Simulation summary

formula & space group & theory & change in cohesive energy on going from DFT to diffusion QMC [eV atom⁻¹] \\
\hline
orthorhombic SrI2 & No. 62 & diffusion Monte Carlo on cohesion (with LDA's fixed nodes, against r2SCAN) & 0.09 \\
monoclinic Y2Zr4O11 & No. 9 & diffusion Monte Carlo on cohesion (with LDA's fixed nodes, against r2SCAN) & 0.09 \\